type-a KCuF3 was studied in r²SCAN+U, where its unit cell volume equals 266.6 Å³ and its number of formula units Z equals 4.
Within r²SCAN, ZrCuGeSi (#129) is found to have a unit cell volume (Z = 2) of 128.0 Å³.
Within PBEsol+D3(BJ), Ca2PbI6 (P-31m) is found to have a unit cell volume of 333.1 Å³ and a number of atoms in the cell of 9.
Within MACE-MPA-0 (machine-learned potential), Hf3Ti2C5 (#71) is found to have a unit cell volume of 234.6 Å³ and a number of formula units Z of 2.
Within PET-OMAD-S (machine-learned potential), ScSi2 (#11) is found to have a unit cell volume (6 atoms) of 97.45 Å³.
Within r²SCAN+rVV10, Sr3Au4Sb4 (#71) is found to have a unit cell volume (22 atoms) of 594.2 Å³.
Sn3Si7 (#160) was studied in DFT-LDA, where its unit cell volume (hexagonal axes, 30 atoms) equals 697.5 Å³.
Within DFT-LDA, MgHgO2 (#59) is found to have a unit cell volume of 93.94 Å³ and a number of atoms in the cell of 8.